Simulation summary

Task: estimate the r2SCAN+rVV10 result for CsGdZnTe3 (space group Cmcm).
Answer: rms atomic displacement of cesium per Cartesian direction at 298 K 0.160 Å, rms atomic displacement of gadolinium per Cartesian direction at 298 K 0.115 Å, rms atomic displacement of zinc per Cartesian direction at 298 K 0.134 Å and rms atomic displacement of tellurium per Cartesian direction at 298 K 0.117 Å